DFT results

At the DFT-r2SCAN level, sillenite-type Bi$_{12}$SiO$_{20}$ (remark: signs depend on the cell's orientation) shows a piezoelectric coefficient d$_{14}$ of 59.6 pC/N. Experimentally, it has a piezoelectric coefficient d14 of 40 pC/N (cubic, single crystal).
At the DFT-r2SCAN level, Zn5SeS4 (space group I-4m2) (remark: signs depend on the cell's orientation) shows a piezoelectric coefficient d$_{15}$ of -2.0 pC/N and a piezoelectric coefficient d$_{31}$ of -1.0 pC/N.
According to r²SCAN+rVV10 and r²SCAN, ordered Mg$_{0.5}$Hg$_{0.25}$Zn$_{0.25}$Se (space group I$\bar{4}$2m) (remark: signs depend on the cell's orientation) has a piezoelectric coefficient d$_{14}$ of -8.2 pC/N and a piezoelectric coefficient d$_{36}$ of -9.1 pC/N.
According to r²SCAN+U and HSE06, Ti<sub>2</sub>MnNiO<sub>6</sub> (space group R3, #146) (remark: signs depend on the cell's orientation) has a piezoelectric coefficient d$_{11}$ of -1.5 pC/N, a piezoelectric coefficient d$_{14}$ of 0.6 pC/N, a piezoelectric coefficient d$_{15}$ of -1.9 pC/N, a piezoelectric coefficient d$_{22}$ of 0.0 pC/N, a piezoelectric coefficient d$_{31}$ of -0.6 pC/N and a piezoelectric coefficient d$_{33}$ of 1.7 pC/N.
At the r²SCAN+U and HSE06 level, MgCoFe4O8 (space group R3m) (remark: signs depend on the cell's orientation) shows a piezoelectric coefficient d$_{15}$ of 0.4 pC/N, a piezoelectric coefficient d$_{22}$ of -0.9 pC/N, a piezoelectric coefficient d$_{31}$ of 0.2 pC/N and a piezoelectric coefficient d$_{33}$ of -0.8 pC/N.
According to r²SCAN+U and HSE06, MgMnGaO$_{4}$ (magnesium manganese gallium oxide) (space group P4$_{1}$22) (remark: signs depend on the cell's orientation) has a piezoelectric coefficient d$_{14}$ of 0.0 pC/N.
According to r²SCAN+rVV10 and r²SCAN, HgGa4As4Se (space group R3m) (remark: signs depend on the cell's orientation) has a piezoelectric coefficient d$_{15}$ of 5.3 pC/N, a piezoelectric coefficient d$_{22}$ of 0.5 pC/N, a piezoelectric coefficient d$_{31}$ of 0.6 pC/N and a piezoelectric coefficient d$_{33}$ of -0.2 pC/N.
At the DFT-r2SCAN level, YBiO$_{3}$ (yttrium bismuth oxide) (space group R3c) (remark: signs depend on the cell's orientation) shows a piezoelectric coefficient d$_{15}$ of -124 pC/N, a piezoelectric coefficient d$_{22}$ of -57.3 pC/N, a piezoelectric coefficient d$_{31}$ of -17.4 pC/N and a piezoelectric coefficient d$_{33}$ of -19.8 pC/N.
According to r²SCAN+U and HSE06, AlO₃Ti (space group P1) (remark: signs depend on the cell's orientation) has a piezoelectric coefficient d$_{11}$ of -2.1 pC/N, a piezoelectric coefficient d$_{12}$ of -0.2 pC/N, a piezoelectric coefficient d$_{13}$ of 0.8 pC/N, a piezoelectric coefficient d$_{14}$ of -4.0 pC/N, a piezoelectric coefficient d$_{15}$ of -1.0 pC/N and a piezoelectric coefficient d$_{16}$ of -0.5 pC/N.
According to PBEsol+U, FeRhNbO$_{6}$ (iron rhodium niobium oxide) (space group P4$_{2}$nm) (remark: signs depend on the cell's orientation) has a piezoelectric coefficient d$_{15}$ of 12.4 pC/N, a piezoelectric coefficient d$_{31}$ of 2.1 pC/N and a piezoelectric coefficient d$_{33}$ of -0.4 pC/N.
At the r²SCAN+U and HSE06 level, BaBi$_{3}$Fe$_{3}$TiO$_{12}$ (space group R3) (remark: signs depend on the cell's orientation) shows a piezoelectric coefficient d$_{11}$ of -3.0 pC/N, a piezoelectric coefficient d$_{14}$ of -0.2 pC/N, a piezoelectric coefficient d$_{15}$ of -133 pC/N, a piezoelectric coefficient d$_{22}$ of 30.0 pC/N, a piezoelectric coefficient d$_{31}$ of -4.8 pC/N and a piezoelectric coefficient d$_{33}$ of -19.1 pC/N.
At the r²SCAN+rVV10 and r²SCAN level, HfTe$_{5}$ (hafnium telluride) (space group Cm) (remark: signs depend on the cell's orientation) shows a piezoelectric coefficient d$_{11}$ of -1.7 pC/N, a piezoelectric coefficient d$_{12}$ of -3.5 pC/N, a piezoelectric coefficient d$_{13}$ of -8.8 pC/N, a piezoelectric coefficient d$_{15}$ of -54.1 pC/N, a piezoelectric coefficient d$_{24}$ of -34.4 pC/N and a piezoelectric coefficient d$_{26}$ of -84.1 pC/N.
According to r²SCAN+rVV10 and r²SCAN, ordered In$_{0.5}$Ga$_{0.5}$Te$_{0.5}$Se$_{0.5}$ (space group P3m1) (remark: signs depend on the cell's orientation) has a piezoelectric coefficient d$_{15}$ of 12.5 pC/N, a piezoelectric coefficient d$_{22}$ of 8.0 pC/N, a piezoelectric coefficient d$_{31}$ of -4.2 pC/N and a piezoelectric coefficient d$_{33}$ of 8.0 pC/N.
According to r²SCAN+rVV10 and r²SCAN, ordered CuAlTe$_{1.5}$S$_{0.5}$ (space group C2) (remark: signs depend on the cell's orientation) has a piezoelectric coefficient d$_{14}$ of -0.8 pC/N, a piezoelectric coefficient d$_{16}$ of 0.5 pC/N, a piezoelectric coefficient d$_{21}$ of -0.5 pC/N, a piezoelectric coefficient d$_{22}$ of 1.1 pC/N, a piezoelectric coefficient d$_{23}$ of 0.3 pC/N and a piezoelectric coefficient d$_{25}$ of -1.3 pC/N.
According to r²SCAN+rVV10 and r²SCAN, AgMg$_{2}$GaTe$_{4}$ (silver magnesium gallium telluride) (space group I$\bar{4}$2m) (remark: signs depend on the cell's orientation) has a piezoelectric coefficient d$_{14}$ of -5.4 pC/N and a piezoelectric coefficient d$_{36}$ of -2.7 pC/N.
According to r²SCAN+rVV10 and r²SCAN, MgHg$_{2}$Te$_{3}$ (magnesium mercury telluride) (space group Cc) (remark: signs depend on the cell's orientation) has a piezoelectric coefficient d$_{31}$ of 1.2 pC/N, a piezoelectric coefficient d$_{32}$ of 1.5 pC/N, a piezoelectric coefficient d$_{33}$ of -2.9 pC/N and a piezoelectric coefficient d$_{35}$ of 1.0 pC/N.
According to DFT-r2SCAN, LaP$_{2}$ (lanthanum phosphide) (space group Cc) (remark: signs depend on the cell's orientation) has a piezoelectric coefficient d$_{11}$ of 1.4 pC/N, a piezoelectric coefficient d$_{12}$ of -1.2 pC/N, a piezoelectric coefficient d$_{13}$ of -0.7 pC/N, a piezoelectric coefficient d$_{15}$ of -1.7 pC/N, a piezoelectric coefficient d$_{24}$ of 4.9 pC/N and a piezoelectric coefficient d$_{26}$ of 0.1 pC/N.
According to DFT-r2SCAN, Ag$_{4}$CdGe$_{2}$S$_{7}$ (space group Cc) (remark: signs depend on the cell's orientation) has a piezoelectric coefficient d$_{31}$ of 6.5 pC/N, a piezoelectric coefficient d$_{32}$ of -3.2 pC/N, a piezoelectric coefficient d$_{33}$ of -5.3 pC/N and a piezoelectric coefficient d$_{35}$ of 11.9 pC/N.
At the DFT-r2SCAN level, K$_{2}$TiSi$_{3}$O$_{9}$ (space group R3) (remark: signs depend on the cell's orientation) shows a piezoelectric coefficient d$_{11}$ of -4.2 pC/N, a piezoelectric coefficient d$_{14}$ of -2.1 pC/N, a piezoelectric coefficient d$_{15}$ of 5.0 pC/N, a piezoelectric coefficient d$_{22}$ of -1.7 pC/N, a piezoelectric coefficient d$_{31}$ of 3.8 pC/N and a piezoelectric coefficient d$_{33}$ of -6.7 pC/N.
According to DFT-r2SCAN, ordered AgGaTe$_{0.5}$S$_{1.5}$ (space group C2) (remark: signs depend on the cell's orientation) has a piezoelectric coefficient d$_{34}$ of 7.4 pC/N and a piezoelectric coefficient d$_{36}$ of 6.6 pC/N.
According to DFT-r2SCAN, CuAl$_{3}$Se$_{5}$ (copper aluminum selenide) (space group P1) (remark: signs depend on the cell's orientation) has a piezoelectric coefficient d$_{21}$ of 0.4 pC/N, a piezoelectric coefficient d$_{22}$ of -0.1 pC/N, a piezoelectric coefficient d$_{23}$ of 0.2 pC/N, a piezoelectric coefficient d$_{24}$ of -1.1 pC/N, a piezoelectric coefficient d$_{25}$ of -2.3 pC/N and a piezoelectric coefficient d$_{26}$ of 0.3 pC/N.
At the DFT-r2SCAN level, SrGeO3 (space group P212121) (remark: signs depend on the cell's orientation) shows a piezoelectric coefficient d$_{14}$ of -3.5 pC/N, a piezoelectric coefficient d$_{25}$ of -0.9 pC/N and a piezoelectric coefficient d$_{36}$ of -3.8 pC/N.
At the r²SCAN+rVV10 and r²SCAN level, Ga$_{7}$Te$_{10}$ (gallium telluride) (space group R32) (remark: signs depend on the cell's orientation) shows a piezoelectric coefficient d$_{11}$ of -0.6 pC/N and a piezoelectric coefficient d$_{14}$ of 2.3 pC/N.
According to DFT-r2SCAN, SrLaTa$_{2}$O$_{3}$N$_{3}$ (space group P1) (remark: signs depend on the cell's orientation) has a piezoelectric coefficient d$_{11}$ of 9.4 pC/N, a piezoelectric coefficient d$_{12}$ of 4.9 pC/N, a piezoelectric coefficient d$_{13}$ of -22.0 pC/N, a piezoelectric coefficient d$_{14}$ of 5.9 pC/N, a piezoelectric coefficient d$_{15}$ of 17.1 pC/N and a piezoelectric coefficient d$_{16}$ of 15.2 pC/N.
At the r²SCAN+U and HSE06 level, MgVSiO$_{5}$ (space group P1) (remark: signs depend on the cell's orientation) shows a piezoelectric coefficient d$_{31}$ of 2.7 pC/N, a piezoelectric coefficient d$_{32}$ of 0.2 pC/N, a piezoelectric coefficient d$_{33}$ of 14.0 pC/N, a piezoelectric coefficient d$_{34}$ of -6.4 pC/N, a piezoelectric coefficient d$_{35}$ of -22.5 pC/N and a piezoelectric coefficient d$_{36}$ of 21.1 pC/N.
According to DFT-r2SCAN, PtSnSe (platinum tin selenide) (space group Pca2$_{1}$) (remark: signs depend on the cell's orientation) has a piezoelectric coefficient d$_{15}$ of -3.7 pC/N, a piezoelectric coefficient d$_{24}$ of -0.9 pC/N, a piezoelectric coefficient d$_{31}$ of -1.5 pC/N, a piezoelectric coefficient d$_{32}$ of 0.8 pC/N and a piezoelectric coefficient d$_{33}$ of 0.7 pC/N.
At the r²SCAN+rVV10 and r²SCAN level, SrAg$_{2}$SnSeS$_{3}$ (space group P1) (remark: signs depend on the cell's orientation) shows a piezoelectric coefficient d$_{21}$ of -1.8 pC/N, a piezoelectric coefficient d$_{22}$ of -0.7 pC/N, a piezoelectric coefficient d$_{23}$ of 1.1 pC/N, a piezoelectric coefficient d$_{24}$ of 2.4 pC/N, a piezoelectric coefficient d$_{25}$ of 3.1 pC/N and a piezoelectric coefficient d$_{26}$ of 5.2 pC/N.